| Compound | Space group | Method | Remark | Heat of formation [eV atom⁻¹] |
|---|---|---|---|---|
| Fe5RhNi2 | I4/mmm | MACE-MPA-0 (machine-learned potential) | - | 0.01 |
| Na3InP2O8 | C2/m | BLYP | doubtful: it includes the strain energy of another functional's geometry | -2.20 |
| LuInO3 | Imma | MACE-MPA-0 (machine-learned potential) | - | -2.63 |
| TiAgAl6 | P4/mmm | DFT-HSE06 | - | -0.13 |
| Rb3ThU2O9 | P3m1 | r2SCAN+U | - | -3.17 |
| PtNiCoAl3 | P4mm | DFT-HSE06 | - | -0.74 |
| CaLaTi2O6 | P2 | r2SCAN+U | - | -3.51 |
| ZnIr2Se4 | Fd-3m | DFT-r2SCAN | - | -0.49 |
| MgZn2Se2Te | Imm2 | DFT-r2SCAN | - | -0.90 |
| CuCoTiS4 | Imma | DFT-r2SCAN | - | -0.91 |
| hafnium germanate (HfGeO4) | P-42_1m | DFT-PBEsol | - | -2.55 |
| Sr2NiRuO6 | I4/m | r2SCAN+U | - | -2.08 |
| RbSrErBr6 | P-31c | r2SCAN+rVV10 | - | -2.19 |
| Zr5TiN6 | C2/m | DFT-r2SCAN | - | -1.91 |
| V12IrAl3 | Pmmm | DFT-r2SCAN | - | -0.28 |
| Ba2HgF8 | Immm | DFT-r2SCAN | - | -2.77 |
| KPtO6I | P312 | r2SCAN+D3(BJ) | doubtful: it includes the strain energy of another functional's geometry | -0.84 |
| Co2Pt | Immm | DFT-r2SCAN | - | -0.05 |
| Zr2TiFe3 | R-3m | PET-OMat-S (machine-learned potential) | - | -0.26 |
| CaTeS2Br | P2_1/m | r2SCAN+rVV10 | - | -1.09 |
| Ca2AlTiO6 | P21/c | DFT-r2SCAN | - | -3.14 |
| PaFe2 | Fd-3m | DFT-r2SCAN | - | -0.01 |
| Cr(PO4)F | C2/c | r2SCAN+U | - | -2.35 |
| MgCuPdAu | Pmmm | DFT-HSE06 | - | -0.53 |